Simulation summary

Li₄Y₃BiSe₈ (lithium yttrium bismuth selenide) (R3̄m, #166) / r2SCAN / rms atomic displacement of lithium per Cartesian direction at 0 K 0.122 Å / rms atomic displacement of yttrium per Cartesian direction at 0 K 0.042 Å / rms atomic displacement of bismuth per Cartesian direction at 0 K 0.036 Å / rms atomic displacement of selenium per Cartesian direction at 0 K 0.044 Å
AuGaSe₂ (gold gallium selenide) (Cc, #9) / r²SCAN+rVV10 / rms atomic displacement of gold per Cartesian direction at 0 K 0.042 Å / rms atomic displacement of gallium per Cartesian direction at 0 K 0.046 Å / rms atomic displacement of selenium per Cartesian direction at 0 K 0.044 Å
Ba-In compound BaIn₂ (Imma, #74) / r2SCAN / rms atomic displacement of barium per Cartesian direction at 0 K 0.043 Å / rms atomic displacement of indium per Cartesian direction at 0 K 0.042 Å
BiSbTe (Pnma) / r²SCAN+rVV10 / rms atomic displacement of bismuth per Cartesian direction at 0 K 0.039 Å / rms atomic displacement of antimony per Cartesian direction at 0 K 0.043 Å / rms atomic displacement of tellurium per Cartesian direction at 0 K 0.043 Å
langasite-type Sr₃Ga₃TaSi₂O₁₄ / r2SCAN / rms atomic displacement of strontium per Cartesian direction at 0 K 0.041 Å / rms atomic displacement of gallium per Cartesian direction at 0 K 0.037 Å / rms atomic displacement of tantalum per Cartesian direction at 0 K 0.029 Å / rms atomic displacement of silicon per Cartesian direction at 0 K 0.042 Å / rms atomic displacement of oxygen per Cartesian direction at 0 K 0.059 Å
K₂CoS₂ (potassium cobalt sulfide) (Ibam, #72) / r²SCAN+rVV10 / rms atomic displacement of potassium per Cartesian direction at 0 K 0.064 Å / rms atomic displacement of cobalt per Cartesian direction at 0 K 0.049 Å / rms atomic displacement of sulfur per Cartesian direction at 0 K 0.059 Å
NiV₂O₆ (nickel vanadium oxide) (C2/c, #15) / r²SCAN+U / rms atomic displacement of nickel per Cartesian direction at 0 K 0.042 Å / rms atomic displacement of vanadium per Cartesian direction at 0 K 0.041 Å / rms atomic displacement of oxygen per Cartesian direction at 0 K 0.064 Å
LiMnF₄ (lithium manganese fluoride) (P2₁/c, #14) / r²SCAN+U / rms atomic displacement of lithium per Cartesian direction at 0 K 0.094 Å / rms atomic displacement of manganese per Cartesian direction at 0 K 0.041 Å / rms atomic displacement of fluorine per Cartesian direction at 0 K 0.064 Å
LaCuTe₂ (lanthanum copper telluride) (P2₁/c, #14) / r²SCAN+rVV10 / rms atomic displacement of lanthanum per Cartesian direction at 0 K 0.038 Å / rms atomic displacement of copper per Cartesian direction at 0 K 0.055 Å / rms atomic displacement of tellurium per Cartesian direction at 0 K 0.039 Å
MnVF₄ (manganese vanadium fluoride) (Cmmm, #65) / r²SCAN+U / rms atomic displacement of manganese per Cartesian direction at 0 K 0.045 Å / rms atomic displacement of vanadium per Cartesian direction at 0 K 0.042 Å / rms atomic displacement of fluorine per Cartesian direction at 0 K 0.065 Å
PrRu₂P₂ (praseodymium ruthenium phosphide) (I4/mmm, #139) / r2SCAN / rms atomic displacement of praseodymium per Cartesian direction at 0 K 0.037 Å / rms atomic displacement of ruthenium per Cartesian direction at 0 K 0.036 Å / rms atomic displacement of phosphorus per Cartesian direction at 0 K 0.047 Å
Na₂WO₄ (sodium tungsten oxide) (Fd3̄m, #227) / r2SCAN / rms atomic displacement of sodium per Cartesian direction at 0 K 0.063 Å / rms atomic displacement of tungsten per Cartesian direction at 0 K 0.031 Å / rms atomic displacement of oxygen per Cartesian direction at 0 K 0.061 Å
La₂ZnTiO₆ (lanthanum zinc titanium oxide) (P2₁/c, #14) / r2SCAN / rms atomic displacement of lanthanum per Cartesian direction at 0 K 0.035 Å / rms atomic displacement of zinc per Cartesian direction at 0 K 0.041 Å / rms atomic displacement of titanium per Cartesian direction at 0 K 0.038 Å / rms atomic displacement of oxygen per Cartesian direction at 0 K 0.058 Å
AuScS₂ (gold scandium sulfide) (R3̄m, #166) / r2SCAN / rms atomic displacement of gold per Cartesian direction at 0 K 0.044 Å / rms atomic displacement of scandium per Cartesian direction at 0 K 0.049 Å / rms atomic displacement of sulfur per Cartesian direction at 0 K 0.051 Å
Y₂MgIrO₆ (yttrium magnesium iridium oxide) (P2₁/c, #14) / r2SCAN / rms atomic displacement of yttrium per Cartesian direction at 0 K 0.036 Å / rms atomic displacement of magnesium per Cartesian direction at 0 K 0.047 Å / rms atomic displacement of iridium per Cartesian direction at 0 K 0.025 Å / rms atomic displacement of oxygen per Cartesian direction at 0 K 0.055 Å
Mg₂CoF₆ (magnesium cobalt fluoride) (R3, #146) / r²SCAN+U / rms atomic displacement of magnesium per Cartesian direction at 0 K 0.051 Å / rms atomic displacement of cobalt per Cartesian direction at 0 K 0.042 Å / rms atomic displacement of fluorine per Cartesian direction at 0 K 0.061 Å